Computed values

Formula	Space group	Method	Result
tetragonal RuIrGeTi	P4mm, No. 99	DFT (PBEsol)	volume of the conventional unit cell 56.75 Å³; number of formula units Z 1
ScRh4In3	R-3m	vdW-DF3-opt1	volume of the conventional unit cell (hexagonal axes, Z = 3) 389.9 Å³
monoclinic Sr₂La₂CuMnO₈	C2/m, No. 12	r2SCAN+U	volume of the conventional unit cell 741.4 Å³; number of formula units Z 4; volume per atom 13.24 Å³
rhombohedral Bi₇Sb	R3m, No. 160	r2SCAN meta-GGA	volume of the conventional unit cell (hexagonal axes) 871.5 Å³; number of atoms in the cell 24
cubic PdCuZnGa	F-43m, No. 216	r2SCAN meta-GGA	volume of the conventional unit cell 217.0 Å³; number of atoms in the cell 16
rhombohedral lead sesquioxide	R-3, No. 148	r2SCAN meta-GGA	volume of the conventional unit cell (hexagonal axes) 534.9 Å³; number of atoms in the cell 30
monoclinic Ti₁₀PdPt	C2/m, No. 12	r2SCAN meta-GGA	volume of the conventional unit cell 394.3 Å³; number of atoms in the cell 24
orthorhombic Ra₃Bi₂O	Cmcm, No. 63	r2SCAN+rVV10	volume of the conventional unit cell (Z = 4) 915.8 Å³
cubic strontium indate	Fd-3m, No. 227	r2SCAN+D3(BJ)-ATM	volume of the conventional unit cell 844.0 Å³; number of formula units Z 8
monoclinic PdCuZn₄	C2/m, No. 12	DFT (PBEsol)	volume of the conventional unit cell (12 atoms) 159.4 Å³
monoclinic Cs₂CeHo₂Se₆	C2/m, No. 12	r2SCAN+rVV10	volume of the conventional unit cell (Z = 2) 755.9 Å³
Ba2Au2SnAs	P-6m2	MACE-MPA-0 (machine-learned potential)	volume of the conventional unit cell (Z = 1) 182.8 Å³
trigonal CaNa₂Se₂	P-3m1, No. 164	DFT (PBEsol)	volume of the conventional unit cell (5 atoms) 126.2 Å³
orthorhombic BaSrHf₂O₆	Amm2, No. 38	MACE-MPA-0 (machine-learned potential)	volume of the conventional unit cell 290.5 Å³; number of formula units Z 2
trigonal Y₂CN₂O₂	P-3m1, No. 164	DFT-LDA	volume of the conventional unit cell 92.41 Å³; number of formula units Z 1
orthorhombic Ge₃SeTe₂	Immm, No. 71	r2SCAN meta-GGA	volume of the conventional unit cell 301.5 Å³; number of atoms in the cell 12; volume per atom 25.13 Å³